Computed values

NiPd2Te2 [Ibam] by r2SCAN, harmonic => top of the phonon spectrum by r2SCAN 261 cm⁻¹, lowest phonon among the waves that double the cell (negative if imaginary) by r2SCAN 39 cm⁻¹, ratio of the lowest phonon gap's upper edge to its lower (1 if there is no gap) by r2SCAN 1, root-mean-square displacement of Te along one axis at 0 K by r2SCAN 0.0369 Å, mean frequency of Te's vibrations by r2SCAN 122 cm⁻¹, mean force constant of Te by r2SCAN 131 N/m
Rh3Sn [P6_3/mmc] by r2SCAN, harmonic => top of the phonon spectrum by r2SCAN 239 cm⁻¹, lowest phonon among the waves that double the cell (negative if imaginary) by r2SCAN 61 cm⁻¹, ratio of the lowest phonon gap's upper edge to its lower (1 if there is no gap) by r2SCAN 1, root-mean-square displacement of Sn along one axis at 0 K by r2SCAN 0.0336 Å, mean frequency of Sn's vibrations by r2SCAN 143 cm⁻¹, mean force constant of Sn by r2SCAN 156 N/m